{"compound": "C9H8INO2S", "space_group": "P-1, no. 2", "method": "HSE06", "theoretical least direct gap [eV]": 3.76, "theoretical band gap with spin-orbit coupling [eV]": 3.56, "theoretical least direct gap with spin-orbit coupling [eV]": 3.68}
{"compound": "C14H10Au2CuN6", "space_group": "P2_1/c, no. 14", "method": "HSE06", "theoretical least direct gap [eV]": 3.96, "theoretical band gap with spin-orbit coupling [eV]": 3.95}
{"compound": "ilmenite-type CuO3V", "space_group": "R-3, no. 148", "method": "HSE06", "theoretical least direct gap [eV]": 1.46}
{"compound": "CsVOF3", "space_group": "Pbam", "method": "r2SCAN+U", "theoretical least direct gap [eV]": 2.51}
{"compound": "NaNdSe2", "space_group": "R-3m", "method": "HSE06", "remark": "4f levels left out", "theoretical least direct gap [eV]": 3.32}
{"compound": "K2BaBr6", "space_group": "P-1", "method": "HSE06", "theoretical least direct gap [eV]": 3.07, "theoretical band gap with spin-orbit coupling [eV]": 3.02}
{"compound": "C2FeO6Tl2", "space_group": "C2/m, no. 12", "method": "r2SCAN+U+rVV10", "theoretical least direct gap [eV]": 2.59, "theoretical band gap with spin-orbit coupling [eV]": 2.27}
{"compound": "H8N2O13P4Ti", "space_group": "P-1, no. 2", "method": "HSE06", "theoretical least direct gap [eV]": 4.78, "theoretical band gap with spin-orbit coupling [eV]": 4.78}